DFT results

formula; symmetry; functional; remark; total spin moment [μB per formula unit]
orthorhombic germanium(IV) sulfide; -; r²SCAN+rVV10; -; 0.00
CaSrI3; Cmc2_1; r²SCAN+rVV10; -; 0.00
Rh2HfY; Cmcm; r²SCAN+rVV10; -; 0.00
WO3; Amm2; r²SCAN; -; 0.00
Fe3LaSr2O9; P-3m1; vdW-DF-cx; other calculations of this phase find no net moment; 9.98
Cd2GeTe4; I-4; r²SCAN+rVV10; -; 0.00
yttrium tritelluride; Cmcm; r²SCAN; -; 0.00
Zn2Ca; P6/mmm; PBEsol; -; 0.00
Ga3Mn6C2N; C2/m; r²SCAN; -; 0.00
Ni2MgO3; Cmmm; optB88-vdW; another spin order may be lower; 0.67
FeCrYSi2; I-4m2; r²SCAN; -; 0.00
NbCoAl; Pnma; r²SCAN; -; 1.60
TaHf3Si4As4; P4mm; r²SCAN; -; 0.00
Re5NbTa4; R-3m; r²SCAN; -; 0.00
Mn5WTi4; P4/mmm; r²SCAN; "doubtful; other calculations of this phase find no net moment"; 2.14
Li2SiAs2; I-42d; r²SCAN; -; 0.00